Calculated properties

ordered CdSnP1.5Sb0.5 (space group C2), +1.5% biaxial strain in the (010) plane | PET-OMat-S (machine-learned potential) | lowest Γ-point phonon frequency excluding acoustic modes (imaginary reported as negative): 46.33 cm⁻¹